With r2SCAN, we obtain for Al2AuIr2CrTi2 in P-4m2, no. 115 an electronic DOS at the Fermi energy of 0.47 per eV per atom.
With r2SCAN, we obtain for the (100) surface of HfTiCu2Sn4 in P4mm (ending in TiCuSn2 over HfCuSn2 and, on the other side, ending in HfCuSn2 over TiCuSn2) an average surface formation energy of 1.21 J/m2 and a mean tensile surface stress τ (in-plane average) of 2.2 N/m.
With r2SCAN, we obtain for PdPt6Ge in Fmmm a σ_abs/V for a small spherical nanoparticle in water at λ = 400–700 nm of 14 μm²/μm³ and a σ_abs/V for a small spherical nanoparticle in water at λ = 700–1350 nm of 2.7 μm²/μm³.
With r2SCAN+U+rVV10 shifted to the HSE06 gap, we obtain for VMgCs2Cl6 in P-3m1, no. 164 a refractive index in the long-wavelength limit of 1.70, an ε_inf of 2.90, a refractive index n (λ = 589 nm) of 1.72, a long-wavelength Δn of 0.016, a birefringence at a wavelength of 589 nm of 0.017 and an Abbe number of 52.
Calculations on In5BP6 in C2/m with r2SCAN yield a V/N of 20.1 Å3/atom.
Calculations on CaYPdPt in Amm2 with r2SCAN yield a colour parameter L* of 75, a CIELAB a* of 0.00, a colour coordinate b* of 0.00 and a CIELAB chroma C* of 0.00.
With r2SCAN with HSE06 band edges, we obtain for cobalt substituting for aluminum (CoAl) in 4H-aluminum nitride (Wyckoff position 2b at (1/3, 2/3, 0.25), growth conditions that minimize the defect formation energy) a defect formation energy with EF halfway between the VBM and CBM of 2.48 eV.
Calculations on Fe2NaF6 in P42nm, no. 102 with r2SCAN+U yield a G of 29.1 GPa, a modulus of elasticity in tension of 77.9 GPa, a Poisson ratio of 0.34, a crystallographic density Dx of 3.69 g/cm3, a bulk modulus (K) of 79.8 GPa and an AU of 2.0.
Calculations on Mg on Cu's site in Cu3SbS4 in Pmn21 (site 4b at 0.25 0.33 0.5, in the growth that favours it most) with r2SCAN with HSE06 band edges (remark: further charges may be stable) yield a defect formation energy with EF halfway between the VBM and CBM of 0.61 eV.
Calculations on AcNpPO2 in Cmcm with HSE06 yield a computed Eg (one spin channel) of 1.21 eV.
With r2SCAN, we obtain for the (100) alpha-neptunium surface (top layer half a plane of Np, then Np and, on the other side, top layer half a plane of Np, then Np and Np) an average surface formation energy of 2.33 J/m2 and a mean tensile surface stress τ (in-plane average) of 3.5 N/m.
With r2SCAN, we obtain for Nb4RuLaBa2O15 in P4/mbm, no. 127 a largest atomic magnetic moment of 0.56 Bohr magnetons, a μ0M of 0.00 T, an abs((N_↑ − N_↓)/(N_↑ + N_↓)) at EF of 0.00 % and an energy of the lowest non-ferromagnetic order relative to the ferromagnetic state of -7 meV per magnetic atom.
Calculations on monolayer tin disulfide stacked on monolayer bismuth triiodide with r2SCAN+rVV10 yield an Eb of 10.11 meV Å⁻², a vertical distance between the layers of 3.607 angstrom and a dipole-induced potential step at the interface of 0.032 eV.
Calculations on p-type carriers in ScLaGeO5 in C2/c, no. 15 with r2SCAN with spin–orbit coupling yield a Seebeck coefficient at 900 K and a carrier concentration of 1e+18 cm⁻³ of 851 μV/K, a Seebeck coefficient at 900 K and a carrier concentration of 1e+19 cm⁻³ of 653 μV/K, a Seebeck coefficient at 900 K and a carrier concentration of 1e+20 cm⁻³ of 455 μV/K and a Seebeck coefficient at 900 K and a carrier concentration of 1e+21 cm⁻³ of 261 μV/K.
With r2SCAN, we obtain for YNaSiS4 in P21/m, no. 11 a V/N of 22.6 Å3/atom.
Calculations on CB electrons in BeZnS2 in Pmn21, no. 31 with HSE06 with spin–orbit coupling yield a Seebeck coefficient at 300 K and a carrier concentration of 1e+18 cm⁻³ of -390 μV/K, a Seebeck coefficient at 300 K and a carrier concentration of 1e+19 cm⁻³ of -203 μV/K, a Seebeck coefficient at 300 K and a carrier concentration of 1e+20 cm⁻³ of -90 μV/K and a Seebeck coefficient at 300 K and a carrier concentration of 1e+21 cm⁻³ of -27 μV/K.
Calculations on Ir8W in I4/mmm, no. 139 with r2SCAN yield a mean density of states in a window of roughly ±0.4 eV centred on EF of 0.760 states/eV per atom.
Calculations on FePtCu3 in Cm with EAM (force field) yield a V/N of 12.2 Å3/atom.
Calculations on AlMnCs2S4 in Fddd, no. 70 with r2SCAN+rVV10 yield an energy separation to the next valence band of the same spin of 0.01 eV.
With r2SCAN, we obtain for ScBiS3 in Pnma, no. 62 an E_form of -1.29 eV atom⁻¹.
Calculations on Cr3V3As2 in R32, no. 155 with r2SCAN yield an intraband plasma frequency of 4.04 eV, an rms band velocity at the Fermi level of 3.66 ×10⁵ m/s, a ρλ of 11.2 ×10⁻¹⁶ Ω m², an ωp,min of 4.02 eV, a largest principal value of ωp of 4.08 eV and a resistivity × MFP along the best axis of 11.0 ×10⁻¹⁶ Ω m².
Calculations on TaTi3FeO10 in Imma, no. 74 with HSE06 yield a magnetic moment of 0.00 μB per atom.
With HSE06, we obtain for CuUPO in P4/nmm, no. 129 a computed band-gap energy of 0.00 eV.
With r2SCAN, we obtain for Sn3GeS6 in P21/m a band gap Eg neglecting spin-orbit coupling (r2SCAN) of 0.63 eV.
With r2SCAN+rVV10, we obtain for Bi4AuPt2 in Fd-3m, no. 227 an intraband plasma frequency of 3.49 eV, an rms band velocity at the Fermi level of 5.79 ×10⁵ m/s and a ρλ of 25.4 ×10⁻¹⁶ Ω m².
Calculations on the (111) Tl3Hg surface in Pm-3m, no. 221 with r2SCAN yield a work function Φ of 3.64 eV.
With HISS, we obtain for the (110) Ag4AuBa5 surface in P4/mmm, no. 123 (film 11.3 angstroms in thickness) a work function Φ of 2.32 eV.
With r2SCAN, we obtain for antimony substituting for tellurium (SbTe) (next to 3 Sc) in CuScBaTe3 in P21/m, no. 11 (1 in every 18 substituted) a unit-cell parameter a of 9.173 angstrom, a unit-cell parameter b of 4.311 angstrom, a cell parameter along the c axis of 9.775 angstrom, an average bond length at the dopant site (3 nearest neighbors) of 2.900 angstrom and a relative change in mean atomic volume of -0.078 %.
With BEEF-vdW, we obtain for CuGeP2 in I-42d, no. 122 a mean density of states in a window of roughly ±0.2 eV centred on EF of 0.511 states/eV per atom.
With BEEF-vdW, we obtain for GaMn2Ta in Fm-3m, no. 225 a V/N of 13.5 Å3/atom.
Calculations on cobalt substituting for cadmium (CoCd) in Cd2Na14O9 in P-3, no. 147 with r2SCAN with HSE06 band edges yield a zero-phonon line for hole capture in charge state 0 of 2.06 eV, a structural relaxation energy after a defect of charge 0 captures a hole of 1.06 eV, a mean phonon energy ħω for hole capture at q = 0 of 54 meV, a lower bound on the Huang–Rhys factor S for hole capture in charge state 0 of 19.8, a classical barrier ΔEb for non-radiative hole capture in the 0 charge state of 0.23 eV and a free-to-bound emission peak (radiative hole capture, initial q = 0) of 1.00 eV.
Calculations on NiMg3Y in P21/m, no. 11 with r2SCAN yield a mean atoms-in-molecules (AIM) charge on Y of 1.38 e, a mean atoms-in-molecules (AIM) charge on Mg of 0.72 e and a mean atoms-in-molecules (AIM) charge on Ni of -3.55 e.